Simulation summary

Task: estimate the r2SCAN result for Ac2NiCoO6 [#123].
Answer: formation energy per atom -2.51 eV/atom

Task: estimate the r2SCAN+rVV10 result for Cs2HgAsBr6 [#225].
Answer: formation energy per atom -1.12 eV/atom

Q: What does r2SCAN+rVV10 give for Rb2NiI4 [P4/mmm]?
A: The formation energy per atom is -0.99 eV/atom.

Task: estimate the r2SCAN result for ScAg2 [#139] (remark: doubtful: it includes the strain energy of another functional's geometry).
Answer: formation energy per atom -0.30 eV/atom